TaNbCTe2 [P3m1] was studied in r2SCAN+rVV10 (remark: metallic, and in good metals electrons carry most of the heat), where its Pugh's ductility index (B/G) equals 1.34, its longitudinal elastic wave velocity (v_l) equals 3.72 km s⁻¹, its shear sound velocity equals 2.28 km s⁻¹, its Debye sound velocity v_D equals 2.51 km s⁻¹, its θ_Debye equals 277 K and its minimum lattice contribution to the thermal conductivity equals 0.63 W/(m·K).
La5Pb3S [P63/mcm] was studied in r2SCAN (remark: metallic, and in good metals electrons carry most of the heat), where its Pugh's ductility index (B/G) equals 1.75, its longitudinal elastic wave velocity (v_l) equals 3.55 km s⁻¹, its shear sound velocity equals 2.02 km s⁻¹, its Debye sound velocity v_D equals 2.25 km s⁻¹, its θ_Debye equals 210 K and its minimum lattice contribution to the thermal conductivity equals 0.42 W/(m·K).